Calculated properties

formula	space group	case	theory	result	measured
ZnSiAs2	P-42c	temperature: 300	Boltzmann equation in r2SCAN+rVV10	r²SCAN+rVV10 κl,avg at T = 300 K 21.5 W m⁻¹ K⁻¹; lowest directional κL at 300 K (r2SCAN, phonon BTE) 21.17 W m⁻¹ K⁻¹; κL anisotropy (max/min) at 300 K from the r²SCAN phonon BTE 1.02; mean fractional phonon linewidth at T = 300 K from r²SCAN Boltzmann transport calculations 0.47 %	ZnSiAs2 (I-42d): thermal conductivity 0.14 W/(cm K) (300 K)
BaIn2Te4	Cccm	temperature: 300	Boltzmann equation in r2SCAN+rVV10	r²SCAN+rVV10 κl,avg at T = 300 K 1.46 W m⁻¹ K⁻¹; lowest directional κL at 300 K (r2SCAN, phonon BTE) 1.15 W m⁻¹ K⁻¹; κL anisotropy (max/min) at 300 K from the r²SCAN phonon BTE 1.73; mean fractional phonon linewidth at T = 300 K from r²SCAN Boltzmann transport calculations 1.70 %; Wigner coherence term as a fraction of the total lattice thermal conductivity at 300 K (r2SCAN, Boltzmann transport) 5.00 %	-
Mg2GeP2Se	I-4m2	temperature: 300	Boltzmann equation in r2SCAN+rVV10	r²SCAN+rVV10 κl,avg at T = 300 K 14.6 W m⁻¹ K⁻¹; lowest directional κL at 300 K (r2SCAN, phonon BTE) 6.81 W m⁻¹ K⁻¹; κL anisotropy (max/min) at 300 K from the r²SCAN phonon BTE 2.72; mean fractional phonon linewidth at T = 300 K from r²SCAN Boltzmann transport calculations 0.91 %; Wigner coherence term as a fraction of the total lattice thermal conductivity at 300 K (r2SCAN, Boltzmann transport) 0.64 %	-